| compound | space group | case | functional | remark | result | expt. |
|---|---|---|---|---|---|---|
| WPd5Cu4 intermetallic | P4/mmm, tetragonal | - | DFT-r2SCAN | - | C11 283 GPa; C12 127 GPa; C13 173 GPa; C33 204 GPa; C44 114 GPa; C66 64.4 GPa | - |
| NbPd7 intermetallic | I4/mmm, tetragonal | - | DFT-r2SCAN | - | electronic DOS at the Fermi energy 0.41 per eV per atom | - |
| Cs2SrSnI6 | P21/c | - | DFT-r2SCAN | - | energy above the convex hull of competing phases 11 meV/atom; cohesive energy of the solid 2.88 eV atom⁻¹ | - |
| HfTiPd4Al2 | P-6m2 | - | DFT-r2SCAN | - | formation energy per atom -0.77 eV atom⁻¹ | - |
| Rb2KBiF6 | Fm-3m | holes | HSE06+SOC | - | (PF/τ)_max (300 K) 15 ×10¹⁰ W/(m K² s); (PF/τ)_max (600 K) 16 ×10¹⁰ W/(m K² s); (PF/τ)_max (900 K) 13 ×10¹⁰ W/(m K² s) | - |
| scandium aluminum carbide (ScAl3C3) | P63/mmc, hexagonal | hydrogen interstitial defect | DFT-HSE06 | - | charge-state transition level (+1/0) referenced to the VBM 0.74 eV; charge-state transition level (+1/0) under the CBM 0.00 eV | - |
| SrMgAu5 intermetallic | I-4m2, tetragonal | - | PET-MAD-S 1.6 (machine-learned potential) | - | bulk modulus K 86 GPa | - |
| lithium niobium oxide (Li5NbO5) | C2/m, monoclinic | - | DFT-r2SCAN | - | magnetization M 0.00 μB/atom | - |
| YMg2Ni2 | I4/mmm | - | DFT-r2SCAN | - | ⟨V_Bader⟩(Y) 16.8 Å³; ⟨V_Bader⟩(Mg) 7.1 Å³; ⟨V_Bader⟩(Ni) 30.1 Å³ | - |
| BaCaAuBi intermetallic | F-43m, cubic | - | r2SCAN and r2SCAN+rVV10 | signs depend on the cell's orientation | r41^el 0.86 pm/V | - |
| rocksalt USb | - | - | HISS | - | calculated electronic band gap 0.00 eV | band gap = 0 eV (NaCl type, metallic, no gap) |
| MnPt6In intermetallic | P4/mmm, tetragonal | - | DFT-r2SCAN | - | Mn-site Vzz -0.42 ×10²¹ V/m²; Mn quadrupolar asymmetry parameter ηQ 0.00; Mn quadrupolar coupling magnitude 3.38 MHz; highest-frequency Mn NQR line 1.01 MHz; In-site Vzz 1.06 ×10²¹ V/m²; In quadrupolar asymmetry parameter ηQ 0.00 | - |
| manganese zinc telluride (MnZn3Te4) | P-42m, tetragonal | - | DFT-r2SCAN | - | largest single-site spin moment (m_max) 4.477 Bohr magnetons | - |
| MgZnSe2 | I-42d | interstitial Se | r2SCAN+rVV10 with HSE06 band edges | - | unpaired electron number in the q = +2 state 0.00; unpaired electron number in the q = +1 state 1; unpaired electron number in the q = 0 state 0.00; unpaired electron number in the q = -1 state 1 | - |
| BaIrPtGa2 intermetallic | P4/nmm, tetragonal | (100) slab, slab thickness = 6.6 Å | DFT-PBEsol | doubtful | average DOS within approximately ±0.2 eV of the Fermi level 0.502 states/eV per atom | - |
| RbCoF3 | Pm-3m | - | DFT-r2SCAN | - | formation energy per atom -2.60 eV atom⁻¹ | - |
| ZrTaCSn | P3m1, trigonal | ordered P3m1 structure with 17% unlike-atom pairs | MACE-MPA-0 (machine-learned potential) | - | volume per atom 16.9 Å^3/atom | - |
| K4Ni(N3)6·2H2O | P-1 | - | r2SCAN shifted to the HSE06 gap | - | direct absorption onset at α = 1 μm⁻¹ 4.47 eV; calculated onset energy in excess of the band gap Eg 0.45 eV; direct absorption onset at α = 10 μm⁻¹ 4.75 eV; direct optical absorption coefficient α at λ = 589 nm 0.00 per μm; theoretical maximum power conversion efficiency of a 0.5 μm thick solar cell from direct absorption 0.0 % | - |
| calcium palladium rhodium oxide (Ca6Pd3RhO12) | P-1, triclinic | - | DFT-r2SCAN | - | calculated direct gap Eg^dir 0.41 eV | - |
| Ba2Sr2Zn intermetallic | I4/mmm, tetragonal | - | DFT-r2SCAN | - | μ0M 0.026 T; spin polarization P at the Fermi energy -28 % | - |
| LaPS | Pnma, orthorhombic | sulfur-site bromine, 4c position, (x, y, z) = (0.01, 0.25, 0.31), growth chemical potentials minimizing the defect's E_form | r2SCAN with HSE06 band edges | further charges may be stable | formation energy with the Fermi level at midgap -0.20 eV | - |
| T′-Nd2CuO4 | I4/mmm, tetragonal | at a temperature of 300 K | DFT-r2SCAN | - | a-axis lattice thermal conductivity 8.7 W m⁻¹ K⁻¹; phonon thermal conductivity along b 8.7 W m⁻¹ K⁻¹; lattice thermal conductivity along [001] 4.4 W m⁻¹ K⁻¹ | - |
| Ba2LaV3O11 | P21/c | - | DFT-r2SCAN | - | b-axis hole mass mh,b 6.0 m_e; mh* (∥ a) 15 m_e; effective mass of holes along c* 17 m_e | - |
| Nb2Mo3Ni7P11S2 | P3m1, trigonal | - | DFT-r2SCAN | - | formation energy per atom -0.67 eV atom⁻¹ | - |